{"formula": "triclinic C11H9CuIN3O", "sg": "P-1", "xc": "r2SCAN + SOC", "remark": "The undoped crystal's own electrons and holes change the coefficient by 10 μV/K or more up to 10¹⁹ per cm³ at 900 K, and the second set's often at heavier doping and lower temperature too. Those values, of which some even have their sign reversed, hang on the gap, and on giving electrons and holes the same relaxation time. r2SCAN usually makes a gap too narrow. HSE06 gives these bands a gap of 2.62 eV; The holes are so heavy that they may hop rather than move in bands, which the calculation assumes", "undoped electrical conductivity over relaxation time along the best-conducting direction at 900 K [×10¹⁸ per Ω m s]": 0.0023, "σ_2/τ (undoped, 900 K) [×10¹⁸ per Ω m s]": 0.00076, "undoped electrical conductivity normalised by relaxation time τ (third principal axis, 900 K) [×10¹⁸ per Ω m s]": 0.00019}
{"formula": "hexagonal PbZnYb", "sg": "P6_3mc", "xc": "r2SCAN + SOC", "remark": "The undoped crystal's own electrons and holes change the coefficient by 10 μV/K or more up to 10²¹ per cm³ at 300 K, up to 10²¹ at 600 K and up to 10²¹ at 900 K, and the second set's often at heavier doping and lower temperature too. Those values, of which some even have their sign reversed, hang on the overlap, and on giving electrons and holes the same relaxation time. r2SCAN can close a real gap", "relaxation-time-normalized electrical conductivity of the undoped crystal at room temperature [×10¹⁸ per Ω m s]": 77, "relaxation-time-normalized electrical conductivity of the undoped crystal at 600 K [×10¹⁸ per Ω m s]": 120, "relaxation-time-normalized electrical conductivity of the undoped crystal at 900 K [×10¹⁸ per Ω m s]": 160}
{"formula": "tetragonal gold(I) chloride", "sg": "I4_1/amd", "xc": "r2SCAN + SOC", "a-axis electrical conductivity per relaxation time σ/τ of the undoped material at 900 K [×10¹⁸ per Ω m s]": 0.00049, "intrinsic σ/τ along c at 900 K [×10¹⁸ per Ω m s]": 0.00076}
{"formula": "orthorhombic Ga2BaTe4", "sg": "Cccm", "xc": "HSE06 + SOC", "a-axis electrical conductivity per relaxation time σ/τ of the undoped material at 600 K [×10¹⁸ per Ω m s]": 0.00041, "a-axis electrical conductivity per relaxation time σ/τ of the undoped material at 900 K [×10¹⁸ per Ω m s]": 0.017, "intrinsic electrical conductivity in the b direction divided by the relaxation time at 600 K [×10¹⁸ per Ω m s]": 0.00032, "intrinsic electrical conductivity in the b direction divided by the relaxation time at 900 K [×10¹⁸ per Ω m s]": 0.014, "intrinsic σ/τ along c at 600 K [×10¹⁸ per Ω m s]": 0.00032, "intrinsic σ/τ along c at 900 K [×10¹⁸ per Ω m s]": 0.013}
{"formula": "orthorhombic PtAgAsS2", "sg": "Cmc2_1", "xc": "HSE06 + SOC", "a-axis electrical conductivity per relaxation time σ/τ of the undoped material at 600 K [×10¹⁸ per Ω m s]": 0.0088, "a-axis electrical conductivity per relaxation time σ/τ of the undoped material at 900 K [×10¹⁸ per Ω m s]": 0.16, "intrinsic electrical conductivity in the b direction divided by the relaxation time at 600 K [×10¹⁸ per Ω m s]": 0.0045, "intrinsic electrical conductivity in the b direction divided by the relaxation time at 900 K [×10¹⁸ per Ω m s]": 0.080, "intrinsic σ/τ along c at 600 K [×10¹⁸ per Ω m s]": 0.0053, "intrinsic σ/τ along c at 900 K [×10¹⁸ per Ω m s]": 0.091}
{"formula": "cubic Rh3TmC", "sg": "Pm-3m", "xc": "r2SCAN + SOC", "remark": "The undoped crystal's own electrons and holes change the coefficient by 10 μV/K or more up to 10²⁰ per cm³ at 300 K, up to 10²¹ at 600 K and up to 10²¹ at 900 K, and the second set's often at heavier doping and lower temperature too. Those values, of which some even have their sign reversed, hang on the overlap, and on giving electrons and holes the same relaxation time. r2SCAN can close a real gap. In the DFT code and without spin-orbit coupling, HSE06 gives these bands no gap", "relaxation-time-normalized electrical conductivity of the undoped crystal at room temperature [×10¹⁸ per Ω m s]": 61, "relaxation-time-normalized electrical conductivity of the undoped crystal at 600 K [×10¹⁸ per Ω m s]": 64, "relaxation-time-normalized electrical conductivity of the undoped crystal at 900 K [×10¹⁸ per Ω m s]": 72}
{"formula": "monoclinic ScBi3Se6", "sg": "P2_1/m", "xc": "HSE06 + SOC", "undoped electrical conductivity normalised by relaxation time τ (third principal axis, 300 K) [×10¹⁸ per Ω m s]": 1.9e-05, "undoped electrical conductivity normalised by relaxation time τ (third principal axis, 600 K) [×10¹⁸ per Ω m s]": 0.014, "undoped electrical conductivity normalised by relaxation time τ (third principal axis, 900 K) [×10¹⁸ per Ω m s]": 0.12}
{"formula": "orthorhombic BiSF", "sg": "Pnma", "xc": "r2SCAN + SOC", "a-axis electrical conductivity per relaxation time σ/τ of the undoped material at 900 K [×10¹⁸ per Ω m s]": 0.00031, "intrinsic electrical conductivity in the b direction divided by the relaxation time at 900 K [×10¹⁸ per Ω m s]": 0.00059, "intrinsic σ/τ along c at 900 K [×10¹⁸ per Ω m s]": 0.00022}
{"formula": "monoclinic HfSc2MgN4", "sg": "P2/m", "xc": "r2SCAN + SOC", "remark": "The undoped crystal's own electrons and holes change the coefficient by 10 μV/K or more up to 10¹⁸ per cm³ at 300 K, up to 10²⁰ at 600 K and up to 10²⁰ at 900 K, and the second set's often at heavier doping and lower temperature too. Those values, of which some even have their sign reversed, hang on the gap, and on giving electrons and holes the same relaxation time. r2SCAN usually makes a gap too narrow. HSE06 gives these bands a gap of 0.72 eV", "undoped electrical conductivity normalised by relaxation time τ (third principal axis, 300 K) [×10¹⁸ per Ω m s]": 0.043, "undoped electrical conductivity normalised by relaxation time τ (third principal axis, 600 K) [×10¹⁸ per Ω m s]": 0.49, "undoped electrical conductivity normalised by relaxation time τ (third principal axis, 900 K) [×10¹⁸ per Ω m s]": 1.4}
{"formula": "cubic GaIrLi2", "sg": "F-43m", "xc": "r2SCAN + SOC", "remark": "The undoped crystal's own electrons and holes change the coefficient by 10 μV/K or more up to 10²¹ per cm³ at 300 K, up to 10²¹ at 600 K and up to 10²¹ at 900 K, and the second set's often at heavier doping and lower temperature too. Those values, of which some even have their sign reversed, hang on the overlap, and on giving electrons and holes the same relaxation time. HSE06 gives these bands no gap", "relaxation-time-normalized electrical conductivity of the undoped crystal at room temperature [×10¹⁸ per Ω m s]": 810, "relaxation-time-normalized electrical conductivity of the undoped crystal at 600 K [×10¹⁸ per Ω m s]": 810, "relaxation-time-normalized electrical conductivity of the undoped crystal at 900 K [×10¹⁸ per Ω m s]": 800}
{"formula": "tetragonal ZnCu2Sr2O2Se2", "sg": "I4/mmm", "xc": "r2SCAN + SOC", "remark": "The undoped crystal's own electrons and holes change the coefficient by 10 μV/K or more up to 10¹⁸ per cm³ at 900 K, and the second set's often at heavier doping and lower temperature too. Those values hang on the gap, and on giving electrons and holes the same relaxation time. r2SCAN usually makes a gap too narrow. HSE06 gives these bands a gap of 1.86 eV", "relaxation-time-normalized electrical conductivity of the undoped crystal at 600 K [×10¹⁸ per Ω m s]": 0.00013, "relaxation-time-normalized electrical conductivity of the undoped crystal at 900 K [×10¹⁸ per Ω m s]": 0.0088}
{"formula": "cubic cesium lead chloride", "xc": "HSE06 + SOC", "relaxation-time-normalized electrical conductivity of the undoped crystal at 900 K [×10¹⁸ per Ω m s]": 0.00043}
{"formula": "tetragonal In3AgSb2Te2", "sg": "P-4m2", "xc": "HSE06 + SOC", "a-axis electrical conductivity per relaxation time σ/τ of the undoped material at room temperature [×10¹⁸ per Ω m s]": 0.0047, "a-axis electrical conductivity per relaxation time σ/τ of the undoped material at 600 K [×10¹⁸ per Ω m s]": 0.16, "a-axis electrical conductivity per relaxation time σ/τ of the undoped material at 900 K [×10¹⁸ per Ω m s]": 0.64, "intrinsic σ/τ along c at room temperature [×10¹⁸ per Ω m s]": 0.0044, "intrinsic σ/τ along c at 600 K [×10¹⁸ per Ω m s]": 0.15, "intrinsic σ/τ along c at 900 K [×10¹⁸ per Ω m s]": 0.59}
{"formula": "Ca2GaGeN", "sg": "P21/m", "xc": "HSE06 + SOC", "relaxation-time-normalized electrical conductivity of the undoped crystal at room temperature [×10¹⁸ per Ω m s]": 0.0011, "relaxation-time-normalized electrical conductivity of the undoped crystal at 600 K [×10¹⁸ per Ω m s]": 0.18, "relaxation-time-normalized electrical conductivity of the undoped crystal at 900 K [×10¹⁸ per Ω m s]": 1.2}
{"formula": "tetragonal BaGe2As2", "sg": "P4_2mc", "xc": "HSE06 + SOC", "relaxation-time-normalized electrical conductivity of the undoped crystal at 600 K [×10¹⁸ per Ω m s]": 0.0049, "relaxation-time-normalized electrical conductivity of the undoped crystal at 900 K [×10¹⁸ per Ω m s]": 0.084}
{"formula": "trigonal Sn2As2Te5", "sg": "P-3m1", "xc": "r2SCAN + SOC", "remark": "The undoped crystal's own electrons and holes change the coefficient by 10 μV/K or more up to 10¹⁹ per cm³ at 300 K, up to 10²⁰ at 600 K and up to 10²⁰ at 900 K, and the second set's often at heavier doping and lower temperature too. Those values hang on the gap, and on giving electrons and holes the same relaxation time. r2SCAN usually makes a gap too narrow", "a-axis electrical conductivity per relaxation time σ/τ of the undoped material at room temperature [×10¹⁸ per Ω m s]": 1.7, "a-axis electrical conductivity per relaxation time σ/τ of the undoped material at 600 K [×10¹⁸ per Ω m s]": 8.1, "a-axis electrical conductivity per relaxation time σ/τ of the undoped material at 900 K [×10¹⁸ per Ω m s]": 17, "intrinsic σ/τ along c at room temperature [×10¹⁸ per Ω m s]": 0.70, "intrinsic σ/τ along c at 600 K [×10¹⁸ per Ω m s]": 3.4, "intrinsic σ/τ along c at 900 K [×10¹⁸ per Ω m s]": 8.1}